* Zn4O3S in I-42m: r2SCAN powder d 12.5 pm/V, largest d with pump and harmonic polarised alike 17.1 pm/V, Miller ratio 0.211 pm/V
* HfInN2 in P4/mmm: RPA@r²SCAN energy of mixing from HfN and InN in the Fm-3m structure 193.8 meV/atom
* rosiaite (PbSb2O6): r²SCAN+rVV10 density 6.95 g/cm³, energy above competing phases -64 meV/atom, cohesive energy 4.47 eV/atom
* RbCuCl2F in I4/mcm: r2SCAN volume 21.7 Å³/atom
* In3AlF6 in Fm-3m: r2SCAN field gradient Vzz (Al) 0.00 ×10²¹ V/m², field gradient Vzz (F) 5.52 ×10²¹ V/m², field gradient's asymmetry (F) 0.00
* Sc5P4Se in I4/m: r2SCAN interband ε2 (0.5 eV) 1.9, interband ε2 (0.75 eV) 1.2, interband ε2 (1 eV) 1.3, interband ε2 (1.25 eV) 3.8, interband ε2 (1.5 eV) 8.0, interband ε2 (2 eV) 9.7
* CsMgZnBO3Br2 in R3: PBEsol lowest optical phonon at the zone centre (negative if imaginary) 31.27 cm⁻¹, mean electronic relative permittivity 2.599, long-wavelength refractive index (mean over directions) 1.612, birefringence (extraordinary less ordinary index) 0.023
* La3Zn2Ga4 in C2/m: r2SCAN interband ε2 (3 eV) 11, interband ε2 (5 eV) 10
* C12H20N2O2S in P21: r²SCAN+rVV10 shifted to the HSE06 gap refractive index at long wavelengths 1.64, electronic permittivity 2.71, refractive index at 589 nm 1.67, birefringence at long wavelengths 0.152, birefringence at 589 nm 0.171, Abbe number 37
* tetragonal ZnGeAs2(100) on tetragonal ZnSnP2(100), coincidence cell 2: r²SCAN+rVV10 work of separation 2.28 J/m², shortest distance across 2.35 Å
* orthorhombic TiGe2(111)/c-BN(110) Schottky contact, coincidence cell 3: r²SCAN+rVV10 with HSE06 band edges (remark: this method failed a lab check: a barrier's change between two metals on one substrate) electron barrier 2.29 eV, hole barrier 3.51 eV
* Pd5B2/c-BN(001) Schottky junction: r2SCAN interface energy 3.31 J/m²
* Rb2Cd2Se2S in C2/m: r²SCAN+rVV10 electrons per atom (filled shells, S 3p) 5.4, band centre from the valence band top (filled shells, S 3p) -1.12 eV
* C14H18Cl2N2Pd in P-1: r²SCAN+rVV10 energy above hull 161 meV/atom, cohesive energy 4.66 eV/atom, density 1.81 g/cm³
* Fe2CoNi4 in Imm2: HSE12s density of states within about 0.2 eV of the Fermi level 0.282 states/eV per atom, spin polarisation near the Fermi level -38.31 %, largest spin moment on one atom 3.398 μB
* ScAlB3 in Cmcm: r2SCAN elastic constant (C11) 352 GPa, elastic constant (C12) 83.4 GPa, elastic constant (C13) 49.8 GPa, elastic constant (C22) 494 GPa, elastic constant (C23) 67.2 GPa, elastic constant (C33) 472 GPa
* Ti(0001)/4H-SiC(0001) contact with Al substituted for Si at the interface, 2D concentration of 3.05×10¹⁴ atoms per cm²: HSE06 (remark: the reference site may not be converged; a lone dopant may differ; an idealized interface; the same calculation in r2SCAN failed its lab check on Si and Ge) segregation energy (from the interior of 4H-SiC) -1.22 eV
* Li4WO5 in P-1, O-site C, on the 2i (0.37, 0.18, 0.96) site: r²SCAN with HSE06 band edges (remark: further charges may be stable) zero phonon line (hole capture at charge -2) 2.92 eV, relaxation energy (hole capture at charge -2) 1.14 eV, mean phonon energy (hole capture at charge -2) 70 meV, lower bound on the Huang Rhys factor (hole capture at charge -2) 16.4, emission peak if radiative (hole capture at charge -2) 1.78 eV
* NbMo5PtAl in Pmm2: r²SCAN+SOC density of states within about 0.2 eV of the Fermi level 0.853 states/eV per atom
* melt-quenched amorphous Ta–Ti–W–Zr–O (13.8 at.% Ta, 6.2 at.% Ti, 4.7 at.% W, 4.7 at.% Zr and 70.5 at.% O): r²SCAN+rVV10 (remark: a learned potential made the glass) density 6.435 g/cm³, Young's modulus 97.759 GPa, mean coordination of the cations 5.732, mean bond length 1.977 Å, formation energy -3.004 eV/atom
* Pb7Fe7F34 in P-1: r²SCAN+U density 6.04 g/cm³
* BaCuO2 in C2: r²SCAN+U+rVV10 density 5.42 g/cm³, energy above competing phases 286 meV/atom
* Ti(0001) on TiSi-ended Ti5Si3(0001) (Mn5Si3 structure): r²SCAN+rVV10 work of separation 4.43 J/m², work of adhesion (at most twice the metal's surface energy) 4.43 J/m², spacing 2.08 Å
* La2Al3Si in Pmm2: r2SCAN permittivity at 633 nm (ε1) -1.1, permittivity at 633 nm (ε2) 17